tetragonal CdBaAsF (space group P4/nmm, no. 129) by r²SCAN -> elastic stiffness C11 106 GPa, elastic stiffness C12 21.7 GPa, elastic stiffness C13 34.0 GPa, elastic stiffness C33 61.8 GPa, elastic stiffness C44 29.8 GPa, elastic stiffness C66 22.2 GPa
monoclinic In2Ba3Se6 (space group C2/c, no. 15) by r2SCAN+rVV10 -> elastic stiffness C11 72.9 GPa, elastic stiffness C12 17.2 GPa, elastic stiffness C13 14.5 GPa, elastic stiffness C22 61.3 GPa, elastic stiffness C23 23.8 GPa, elastic stiffness C33 43.3 GPa
monoclinic MoSeCl3 (space group C2/c, no. 15) by r2SCAN+U+rVV10 -> elastic stiffness C11 35.7 GPa, elastic stiffness C12 7.0 GPa, elastic stiffness C13 18.0 GPa, elastic stiffness C22 31.7 GPa, elastic stiffness C23 5.8 GPa, elastic stiffness C33 38.8 GPa
trigonal SnPdRhLa (space group P-3m1, no. 164) by r²SCAN -> elastic stiffness C11 148 GPa, elastic stiffness C12 80.6 GPa, elastic stiffness C13 53.1 GPa, elastic stiffness C33 102 GPa, elastic stiffness C44 27.9 GPa, elastic stiffness C14 -2.8 GPa
CoPd4Pt (space group C2/m) by r²SCAN -> elastic stiffness C44 62.7 GPa, elastic stiffness C55 61.3 GPa, elastic stiffness C66 78.4 GPa, elastic stiffness C15 24.6 GPa, elastic stiffness C25 -23.4 GPa, elastic stiffness C35 -4.1 GPa
monoclinic FeMnS3 (space group P21/m, no. 11) by r²SCAN -> elastic stiffness C46 -3.5 GPa
cubic Co7Ti4Ge6 (space group Im-3m, no. 229) by r²SCAN -> elastic stiffness C11 307 GPa, elastic stiffness C12 107 GPa, elastic stiffness C44 112 GPa
hexagonal AlZnTi4N2 (space group P-6m2, no. 187) by r²SCAN -> elastic stiffness C11 327 GPa, elastic stiffness C12 73.9 GPa, elastic stiffness C13 92.4 GPa, elastic stiffness C33 283 GPa, elastic stiffness C44 118 GPa
orthorhombic ZnFeO2F5 (space group Imma, no. 74) by r2SCAN+U -> elastic stiffness C44 13.7 GPa, elastic stiffness C55 15.7 GPa, elastic stiffness C66 42.3 GPa
monoclinic MnSr5N5 (space group C2/m, no. 12) by r²SCAN -> elastic stiffness C44 13.1 GPa, elastic stiffness C55 25.4 GPa, elastic stiffness C66 37.4 GPa, elastic stiffness C15 0.4 GPa, elastic stiffness C25 -3.3 GPa, elastic stiffness C35 6.4 GPa
rhombohedral Mo6ScS8 (space group R-3, no. 148) by r²SCAN -> elastic stiffness C15 8.5 GPa
orthorhombic Al4NiY (space group Cmcm, no. 63) by r²SCAN -> elastic stiffness C44 57.3 GPa, elastic stiffness C55 89.1 GPa, elastic stiffness C66 74.1 GPa
cubic Al5Mn24 (space group I-43m, no. 217) by r²SCAN -> elastic stiffness C11 182 GPa, elastic stiffness C12 20.8 GPa, elastic stiffness C44 50.8 GPa
monoclinic C9H11NO5 (space group P21, no. 4) by r2SCAN+rVV10 -> elastic stiffness C44 6.3 GPa, elastic stiffness C55 10.3 GPa, elastic stiffness C66 10.3 GPa, elastic stiffness C15 -1.9 GPa, elastic stiffness C25 -5.5 GPa, elastic stiffness C35 0.2 GPa
monoclinic Sn4SiS6 (space group Cc, no. 9) by r2SCAN+rVV10 (remark: elastically unstable) -> elastic stiffness C11 40.9 GPa, elastic stiffness C12 19.6 GPa, elastic stiffness C13 13.6 GPa, elastic stiffness C22 41.5 GPa, elastic stiffness C23 12.8 GPa, elastic stiffness C33 49.3 GPa
GaV2Te4 (space group C2/m) by r2SCAN+rVV10 -> elastic stiffness C44 30.7 GPa, elastic stiffness C55 21.3 GPa, elastic stiffness C66 9.5 GPa, elastic stiffness C15 -8.2 GPa, elastic stiffness C25 3.9 GPa, elastic stiffness C35 -6.2 GPa